Computed values

Within DFT (r2SCAN), SnGeSi2 (space group I-42d) is found to have a centre wavenumber of the strongest Raman band of 386 cm^-1, a percentage contribution of the strongest mode to the total integrated Raman intensity of 45, a scattering efficiency of the strongest Raman line of 9900 ×10⁻⁹ per cm per sr, a sum of the scattering efficiencies of all Raman lines of 22000 ×10⁻⁹ per cm per sr and a directionally averaged high-frequency permittivity of 14.19.
Within DFT (r2SCAN), bixbyite dysprosium sesquioxide is found to have a centre wavenumber of the strongest Raman band of 384 cm^-1 and a directionally averaged high-frequency permittivity of 3.80. Experimentally, Dy2O3 (Ia-3) has an electronic permittivity of 3.42 (optical region, evaporated thin film).
trigonal MgZnSeS (space group P3m1, no. 156) was studied in DFT (r2SCAN), where its centre wavenumber of the strongest Raman band equals 73 cm^-1, its percentage contribution of the strongest mode to the total integrated Raman intensity equals 72, its scattering efficiency of the strongest Raman line equals 51 ×10⁻⁹ per cm per sr, its sum of the scattering efficiencies of all Raman lines equals 71 ×10⁻⁹ per cm per sr and its directionally averaged high-frequency permittivity equals 4.92.
Within DFT (r2SCAN), rhombohedral Sr₃La₄O₉ (space group R3, no. 146) is found to have a centre wavenumber of the strongest Raman band of 327 cm^-1, a percentage contribution of the strongest mode to the total integrated Raman intensity of 14, a scattering efficiency of the strongest Raman line of 44 ×10⁻⁹ per cm per sr, a sum of the scattering efficiencies of all Raman lines of 320 ×10⁻⁹ per cm per sr and a directionally averaged high-frequency permittivity of 3.79.
Within DFT (r2SCAN), CdBeS2 (space group Pna21) is found to have a centre wavenumber of the strongest Raman band of 297 cm^-1, a percentage contribution of the strongest mode to the total integrated Raman intensity of 40, a scattering efficiency of the strongest Raman line of 300 ×10⁻⁹ per cm per sr, a sum of the scattering efficiencies of all Raman lines of 740 ×10⁻⁹ per cm per sr and a directionally averaged high-frequency permittivity of 5.31.
MgCd4S5 (space group R3m) was studied in r²SCAN+rVV10 and r²SCAN, where its centre wavenumber of the strongest Raman band equals 61 cm^-1, its percentage contribution of the strongest mode to the total integrated Raman intensity equals 44, its scattering efficiency of the strongest Raman line equals 140 ×10⁻⁹ per cm per sr, its sum of the scattering efficiencies of all Raman lines equals 310 ×10⁻⁹ per cm per sr and its directionally averaged high-frequency permittivity equals 5.08.
Within DFT (r2SCAN), Sm2SiO4Se (space group Pbcm) is found to have a centre wavenumber of the strongest Raman band of 65 cm^-1 and a directionally averaged high-frequency permittivity of 4.85.
Sr2Hf7O16 (space group R-3) was studied in DFT (r2SCAN), where its centre wavenumber of the strongest Raman band equals 304 cm^-1, its percentage contribution of the strongest mode to the total integrated Raman intensity equals 17, its scattering efficiency of the strongest Raman line equals 58 ×10⁻⁹ per cm per sr, its sum of the scattering efficiencies of all Raman lines equals 330 ×10⁻⁹ per cm per sr and its directionally averaged high-frequency permittivity equals 4.23.